DFT results

When the (110) face of Sr8Rh5 (Pm-3m, no. 221) (terminated by Sr (out of Sr4Rh2), with Sr4Rh3 beneath) is calculated with r²SCAN, the E_vac − EF is 2.4 eV.
We ran HSE06 + SOC on holes in BaP3 (C2/m) and found that its 600 K Seebeck coefficient when doped to 1e+18 carriers per cubic centimeter is 695 μV/K, its 600 K Seebeck coefficient when doped to 1e+19 carriers per cubic centimeter is 497 μV/K, its 600 K Seebeck coefficient when doped to 1e+20 carriers per cubic centimeter is 305 μV/K and its 600 K Seebeck coefficient when doped to 1e+21 carriers per cubic centimeter is 140 μV/K.
When Hf6FeIn2 (P-62m, no. 189) is calculated with r²SCAN, the electric field gradient Vzz at Fe is 8.26 ×10²¹ V/m², the EFG asymmetry (Fe) is 0.01, the electric field gradient Vzz at In is 16.4 ×10²¹ V/m², the EFG asymmetry (In) is 0.01, the In quadrupolar coupling constant CQ (absolute value) is 306 MHz and the In NQR frequency ν_NQR (highest line) is 51.0 MHz.
We ran r²SCAN on GdZrO4 (P-1, no. 2) and found that its computed energy band gap is 0.4 eV.
We ran r²SCAN on the (100) surface of Na8Ta9N18 (C2/m) and found that its E_vac − EF is 4.5 eV.
We ran r²SCAN + SOC on mobile holes (h⁺) in Ge4TeSe3 (R3m, no. 160) (remark: The undoped crystal's own electrons and holes change the coefficient by 10 μV/K or more up to 10¹⁸ per cm³ at 300 K, up to 10¹⁹ at 600 K and up to 10²⁰ at 900 K, and the second set's often at heavier doping and lower temperature too. Those values hang on the gap, and on giving electrons and holes the same relaxation time. r2SCAN usually makes a gap too narrow. HSE06 gives these bands a gap of 0.21 eV) and found that its 900 K Seebeck coefficient when doped to 1e+18 carriers per cubic centimeter is 2 μV/K, its 900 K Seebeck coefficient when doped to 1e+19 carriers per cubic centimeter is 46 μV/K, its 900 K Seebeck coefficient when doped to 1e+20 carriers per cubic centimeter is 207 μV/K and its 900 K Seebeck coefficient when doped to 1e+21 carriers per cubic centimeter is 94 μV/K.
We ran SevenNet-l3i5 (machine-learned potential) on SrSbAs (P3m1, no. 156) (remark: doubtful; without LO-TO splitting) and found that its top zone-centre optical mode is 85 cm-1.
We ran HSE06 on interstitial H in Ba2Ga6O11 (Pnnm) and found that its (+/-) charge transition level above the VBM is 3.62 eV and its (+/-) charge transition level below the CBM is 0.92 eV.
When Mn3(P2O7)2 (P-1, no. 2) is calculated with r²SCAN+U (remark: has imaginary modes; without LO-TO splitting), the top zone-centre optical mode is 1201 cm-1.
We ran r²SCAN on InTi3Se6 (R-3) and found that its plasma frequency is 2.1 eV, its square root of the mean-square Fermi velocity is 0.33 ×10⁶ m/s, its N(EF) for both spins is 0.43 per eV per atom, its electron–phonon coupling constant λ is 0.35, its electron–phonon transport coupling constant λtr is 0.54 and its λtr-weighted median phonon energy is 16 meV.
We ran r²SCAN on a neutral Al-on-Cu antisite in YCu3Al2 (P6/mmm) (54-atom cell) and found that its mean radial shift ⟨Δr⟩ of the defect's first neighbours (negative if inward) is 0.040 Å and its largest displacement magnitude among host-lattice atoms is 0.111 Å.
We ran r²SCAN on a random alloy of La1.8Bi0.2Sn2O7 (Fd-3m) (remark: The cell didn't keep the structure that is given, since the atoms of one kind of site moved 0.08 Å together, so its values are those of a distorted form) and found that its alloy formation energy relative to the end members is -2.3 meV per atom, its regular solution parameter Ω is -0.140 eV per shared site, its density is 6.91 g/cm3 and its relative excess volume V^E/V_Vegard is 0.2 %.
We ran HSE06 on the (110) face of In2GeSe4 (C2/m, no. 12) (Se-terminated, with In beneath, from the bulk band edges) and found that its E_vac − E_CBM is 4.7 eV.
When ZrFe4B2 (P42/mnm) is calculated with r²SCAN, the resistivity–mean free path product along the worst axis is 13.0 ×10⁻¹⁶ Ω m² and the transport spin polarisation is 44 %.
We ran r²SCAN+rVV10 on RbBa2YTe4 (Cmmm, no. 65) and found that its density is 4.93 g/cm3, its formation energy ΔEcp relative to the most competing phases is 26 meV per atom and its cohesive energy per atom is 4.30 eV atom⁻¹.
We ran r²SCAN on Cu3Ga2(SeO3)6 (P21/c, no. 14) and found that its G-modulus is 31.7 GPa, its E is 81.0 GPa, its Poisson's ratio is 0.28, its density is 4.77 g/cm3, its bulk modulus B is 58.0 GPa and its AU is 0.61.